Simulation summary

Within rev-vdW-DF2, monoclinic F2SSn2 in C2/m, No. 12 is found to have a formation energy of -1.6 eV per atom.
Within r2SCAN, monoclinic BeO6Si2Zn in C2, No. 5 is found to have a formation energy of -2.7 eV per atom.
Within r2SCAN, LiOsWO6 in Cmmm is found to have a volume of 11 Å³ per atom.
Within r²SCAN+U, cubic F6K2NiV in Fm-3m, No. 225 is found to have a volume of 14 Å³ per atom.
rhombohedral CaGe2MgO6 in R-3, No. 148 was studied in PBE, where its mean electron effective mass equals 0.41 electron masses.
trigonal As2O6Pb in P-31m, No. 162 was studied in HSE06, where its net magnetic moment equals 0.0 μB per atom.
orthorhombic CMn2 in Pnnm, No. 58 was studied in r2SCAN, where its largest atomic moment equals 2.55 μB, its magnetisation equals 1.95 T, its size of the spin polarisation at Fermi level equals 13 % and its lead of parallel spins over the best other order equals 75 meV per magnetic atom.
orthorhombic Cl2KNa in Imma, No. 74 was studied in r2SCAN, where its electronic permittivity equals 2.32, its lowest optical vibration at Γ equals 46 cm⁻¹, its highest vibration at Γ, with the longitudinal shift equals 243 cm⁻¹ and its frequency of Na in step with its own copies equals 119 cm⁻¹.